With Meep, on r²SCAN with the gap of HSE06, we obtain for Li₁₄Mg₄Cd₂ZnSi₇Te₂₈ [I4̄, No. 82] a wire-grid PER at 248 nm of 62.0 dB and a wire-grid polarizer transmittance at 248 nm of 41 %.
With Meep, on r²SCAN, we obtain for BaOsIrB2 [Cccm] a wire-grid PER at 248 nm of 41.0 dB and a wire-grid polarizer transmittance at 248 nm of 43 %.
Calculations on ZrTaC₂ [R3̄m, No. 166] with Meep, on r²SCAN yield a wire-grid PER at 248 nm of 37.9 dB and a wire-grid polarizer transmittance at 248 nm of 43 %.
With Meep, on r²SCAN, we obtain for Ba6Ag2Zn [Fmmm] a wire-grid PER at 248 nm of 9.3 dB and a wire-grid polarizer transmittance at 248 nm of 33 %.
With Meep, on r²SCAN, we obtain for Ca₃Au₇Sn₂Ge₂ [Imm2, No. 44] a wire-grid PER at 248 nm of 19.1 dB and a wire-grid polarizer transmittance at 248 nm of 42 %.